Task: estimate the r2SCAN meta-GGA result for rhombohedral Zr8C5N3 (R-3m).
Answer: permittivity at 633 nm (ε1) 2.7 and permittivity at 633 nm (ε2) 4.3

Task: estimate the r2SCAN+rVV10 result for orthorhombic NiVTe5 (Cmcm).
Answer: electrons per atom (filled shells, Te 5p) 4.2 and band centre from the Fermi level (filled shells, Te 5p) -3.24 eV

Task: estimate the r2SCAN meta-GGA result for PdRuO4 (Cmmm).
Answer: unscreened plasma energy of free electrons 2.17 eV, least unscreened plasma energy over polarisations 1.91 eV, lowest plasmon 8.47 eV, sunlight absorbed by an opaque piece 57 %, daylight through a 10 nm film 28 % and width of hyperbolic range 0.01 eV

Q: What does r2SCAN meta-GGA give for a cubic MnCu7(110) slab (Fm-3m) (terminated by 4 Cu, with MnCu3 beneath)?
A: The work function is 4.54 eV.

Q: What does HSE06 hybrid DFT give for AuAs (P42/mmc)?
A: The computed band gap with spin-orbit coupling is 0.00 eV.

Task: estimate the r2SCAN+rVV10 result for orthorhombic RbCdCl3 (Pnma).
Answer: elastic constant (C44) 14.1 GPa, elastic constant (C55) 11.3 GPa and elastic constant (C66) 18.8 GPa

Q: What does r2SCAN meta-GGA give for tetragonal Ti3Co5B2 (P4/mbm)?
A: The mean Bader basin volume (Ti) is 9.2 Å³, the mean Bader basin volume (Co) is 12.8 Å³ and the mean Bader basin volume (B) is 8.2 Å³.

Q: What does r2SCAN meta-GGA give for orthorhombic CaCrO4 (Cmcm)?
A: The electron density of states mass is 6.1 m_e, the effective density of conduction states at 300 K is 3.8e+20 per cm³, the distance to the next conduction band is 0.00 eV, the hole mass is 2.5 m_e, the hole density of states mass is 6.1 m_e and the effective density of valence states at 300 K is 3.8e+20 per cm³.

Task: estimate the r2SCAN meta-GGA result for a random alloy of BaGe0.75Si0.25O3 (P212121).
Answer: mixing energy 2.2 meV/atom, interaction parameter 0.059 eV per shared site, density 4.87 g/cm³ and volume above Vegard's law 0.0 %

Task: estimate the r2SCAN+U result for HgNp(PO4)2 (C2/m).
Answer: site moments (Np) 2.61 μB

Task: estimate the r2SCAN meta-GGA result for tetragonal Y2ScGaO (P4/mmm).
Answer: reflectance (450 nm) 52 %, reflectance (550 nm) 58 %, reflectance (633 nm) 60 % and reflectance (650 nm) 59 %

Task: estimate the HISS result for orthorhombic WMoRu3Ir3 (Amm2).
Answer: volume 13.8 Å³ per atom

Q: What does HSE06 + SOC give for holes in Sr2IrNbO6 (C2/m)?
A: The Seebeck coefficient at 600 K (doping 1e+18 per cm³) is 800 μV/K, the Seebeck coefficient at 600 K (doping 1e+19 per cm³) is 601 μV/K, the Seebeck coefficient at 600 K (doping 1e+20 per cm³) is 403 μV/K and the Seebeck coefficient at 600 K (doping 1e+21 per cm³) is 208 μV/K.

Task: estimate the r2SCAN meta-GGA result for orthorhombic YGaSi (Imma).
Answer: absorption of a small sphere in water (400 to 700 nm) 14 μm²/μm³ and absorption of a small sphere in water (700 to 1350 nm) 4.5 μm²/μm³

Task: estimate the r2SCAN meta-GGA result for tetragonal ScIr2In (P4/mmm).
Answer: plasma energy 3.3 eV, root mean square Fermi speed 0.60 ×10⁶ m/s, states of both spins at Fermi level 0.19 per eV per atom, electron phonon coupling lambda 0.10, transport electron phonon coupling 0.11 and phonon energy below which half of the transport coupling lies 12 meV

Q: What does r2SCAN meta-GGA give for Cm6HfO12 (R-3)?
A: The sizes of spin moments (with spin-orbit coupling, Cm) is 5.91 μB and the net spin moment (with spin-orbit coupling) is 38.94 μB per formula unit.

Task: estimate the r2SCAN+U result for the (100) surface of Hg2Mn3O8 (C2/m).
Answer: surface energy 0.76 J/m²

Q: What does HSE06 hybrid DFT give for trigonal Rh5Cu (P-3m1)?
A: The computed band gap is 0.00 eV.

Q: What does r2SCAN meta-GGA give for orthorhombic CsEu2F8 (Cmmm)?
A: The net moment is 1.00 μB per atom.

Task: estimate the r2SCAN meta-GGA result for the (131) surface of FeNi5 (Cmmm) (ending in FeNi5 over FeNi5).
Answer: surface energy 2.23 J/m²

Task: estimate the DFT (PBEsol) result for cubic Ni23P6 (Fm-3m).
Answer: net moment 0.00 μB per atom

Task: estimate the r2SCAN with HSE06 band edges result for the point defect O_i in monoclinic Nd(SO4)(OH) (P21/c).
Answer: unpaired electrons (charge +2) 2, unpaired electrons (charge +1) 1, unpaired electrons (charge 0) 0.00, unpaired electrons (charge -1) 1 and unpaired electrons (charge -2) 0.00

Task: estimate the r2SCAN with HSE06 band edges result for the point defect V_Be in tetragonal K2Na4Be2O5 (P42/mnm) (in the growth that favours it most).
Answer: formation energy with Fermi level in mid gap 1.39 eV

Q: What does r2SCAN meta-GGA give for TiNb2Zn6 (P6/mmm)?
A: The electrons per atom (filled shells, Ti 3d) is 3.2, the band centre from the Fermi level (filled shells, Ti 3d) is -1.33 eV, the electrons per atom (filled shells, Nb 4d) is 4.9, the band centre from the Fermi level (filled shells, Nb 4d) is -1.93 eV, the electrons per atom (filled shells, Zn 3d) is 9.9 and the band centre from the Fermi level (filled shells, Zn 3d) is -7.32 eV.

Task: estimate the r2SCAN meta-GGA result for the 237Np Mössbauer spectrum of RbKNpO4 (I4mm).
Answer: isomer shift against NpAl2 (Np) -59 mm/s

Task: estimate the r2SCAN meta-GGA result for tetragonal Li3Au4Al (I4/mmm).
Answer: volume 14.9 Å³ per atom

Q: What does r2SCAN with HSE06 band edges give for the point defect V_Mg in triclinic MgMo3S4 (P-1) (in the growth that favours it most) (remark: further charges may be stable)?
A: The formation energy with Fermi level at valence band top (charge -2) is 1.23 eV.

Q: What does PBE0 give for the point defect N_i in monoclinic HfO2 (remark: N_i(-3) can rearrange into a lower defect; the host may rearrange around N_i(-3); N_i can rearrange into a lower defect)?
A: The transition level above valence band (-1/-3) is 4.15 eV.

Task: estimate the HSE06+D3 result for AsCl3 (R-3) (at 6 GPa).
Answer: computed smallest direct gap 4.431 eV

Task: estimate the r2SCAN with HSE06 band edges result for the point defect Sn_Sb in orthorhombic RhSbS3 (Pnma) (remark: further charges may be stable).
Answer: unpaired electrons (charge 0) 1 and unpaired electrons (charge -1) 0.00

Q: What does r2SCAN meta-GGA give for a dilute Sb solute in hexagonal ScPdGe (P-62m) (remark: it replaces Ge)?
A: The heat of solution at saturation is 0.61 eV and the change of volume is 9.2 Å³ per solute atom.

Task: estimate the HSE06 hybrid DFT result for tetragonal LiAgPdCl6 (P42nm).
Answer: computed band gap 1.11 eV